Computed values

| formula | symmetry | functional | remark | result |
|---|---|---|---|---|
| hexagonal tungsten carbide | - | rSCAN | - | unit cell volume 20.76 Å³; number of formula units Z 1 |
| rhombohedral yttrium indium sulfide (Y3InS6) | R3, rhombohedral | GGA-PBEsol | - | volume of the conventional unit cell (hexagonal axes, 30 atoms) 719.3 Å³ |
| RaPt2O4 | I41/a | r²SCAN | - | unit cell volume (28 atoms) 435.1 Å³ |
| orthorhombic copper iron selenide (Cu2FeSe4) | Imma, orthorhombic | r²SCAN | - | cell volume V (28 atoms) 553.0 Å³ |
| tetragonal ordered Hf0.25Zr0.75GaSb | I4mm, tetragonal | GGA-PBEsol | - | volume of the conventional unit cell (24 atoms) 503.5 Å³; volume per atom 20.98 Å³ |
| orthorhombic tungsten indium oxide (WInO4) | Cmmm, orthorhombic | MACE-MPA-0 (machine-learned potential) | doubtful: it relaxed to a cell whose proportions differ from the given one's by over 8% | unit cell volume (12 atoms) 152.7 Å³; volume per atom 12.73 Å³ |
| Li2BeCl4 | I-42m | GGA-PBE | - | unit cell volume 314.6 Å³; number of atoms in the cell 14 |
| CdHgSb4S8 | C2/m | vdW-DF-C09 | - | unit-cell volume (28 atoms) 659.3 Å³ |
| tetragonal zirconium iron platinum antimonide (Zr2FePtSb2) | I-42d, tetragonal | HSE06 | - | unit cell volume 475.7 Å³; number of formula units Z 4 |
| KCu6Se2 | P4/mmm | r²SCAN | - | cell volume V (9 atoms) 151.7 Å³; volume per atom 16.85 Å³ |
| rhombohedral BaLa2Co intermetallic | R-3m, rhombohedral | r²SCAN | - | unit cell volume (hexagonal axes) 452.5 Å³; number of formula units Z 3 |
| tetragonal SrAgSBr | P4/nmm, tetragonal | HSE06 | - | unit cell volume 209.4 Å³; number of atoms in the cell 8 |
| Ru | Fm-3m | GGA-PBEsol | - | volume of the unit cell (4 atoms) 53.52 Å³ |
| Y3ZnIn2 | P4/mmm | GGA-PBEsol | - | volume of the conventional unit cell 145.4 Å³; number of formula units Z 1; volume per atom 24.24 Å³ |
| rhombohedral LaMn6SiO12 | R-3, rhombohedral | r²SCAN | - | cell volume (hexagonal axes) 609.0 Å³; number of atoms in the cell 60 |
| Ba2Cu2In | Immm | HSE12s | doubtful: this method may have relaxed the cell to another structure than the given one | conventional cell volume (10 atoms) 308.9 Å³ |
| cubic NbPtGa intermetallic | F-43m, cubic | LDA | - | unit-cell volume (12 atoms) 210.4 Å³ |
| tetragonal PdAuSn4 intermetallic | P4/mmm, tetragonal | GGA-PBEsol | - | volume of the conventional unit cell 141.3 Å³; number of atoms in the cell 6 |
| NaCeP2Se6 | P21/c | r²SCANh | - | cell volume V 1047 Å³; number of formula units Z 4 |
| orthorhombic barium palladium sulfide (Ba2PdS) | Imma, orthorhombic | r²SCAN | - | volume of the conventional unit cell (32 atoms) 1074 Å³ |
| cubic TiRhCo4 intermetallic | F-43m, cubic | MACE-MPA-0 (machine-learned potential) | - | volume of the conventional unit cell (Z = 4) 295.8 Å³; volume per atom 12.33 Å³ |
| rhombohedral La2NiAg intermetallic | R3m, rhombohedral | r²SCAN+rVV10 | - | unit cell volume (hexagonal axes, 12 atoms) 327.5 Å³ |
| LiRhBi | P4/nmm | r²SCAN+rVV10 | - | volume of the conventional unit cell (6 atoms) 113.2 Å³; volume per atom 18.86 Å³ |
| tetragonal GaPbBi intermetallic | I4mm, tetragonal | r²SCAN+rVV10 | - | unit-cell volume 160.3 Å³; number of formula units Z 2 |
| rhombohedral Ti (titanium) | R-3m, rhombohedral | r²SCAN+D4 | - | cell volume (hexagonal axes, 12 atoms) 207.6 Å³ |
| orthorhombic CdBe4SSe4 | Imm2, orthorhombic | PET-MAD-S 1.6 (machine-learned potential) | - | unit cell volume (20 atoms) 370.1 Å³ |
| cubic GdAl2 intermetallic | Fd-3m, cubic | optB86b-vdW | - | volume of the unit cell (Z = 8) 488.4 Å³; volume per atom 20.35 Å³ |
| monoclinic barium indium niobium oxide (Ba4InNbO8) | C2/m, monoclinic | MACE-MPA-0 (machine-learned potential) | - | unit-cell volume 483.9 Å³; number of formula units Z 2 |
| monoclinic TlHfH2Cl8 | C2/m, monoclinic | r²SCAN+rVV10 | - | unit cell volume (Z = 2) 593.3 Å³ |
| tetragonal CdO (cadmium oxide) | I4/m, tetragonal | GGA-PBEsol | - | unit cell volume (Z = 8) 305.4 Å³; volume per atom 19.09 Å³ |
| Ga2TeSe | R3m | vdW-DF3-opt2 | - | volume of the unit cell (hexagonal axes, 12 atoms) 332.3 Å³; volume per atom 27.69 Å³ |
| tetragonal rubidium gallium telluride (RbGaTe2) | I4/mcm, tetragonal | PET-OMAD-S (machine-learned potential) | - | unit-cell volume (Z = 4) 525.3 Å³ |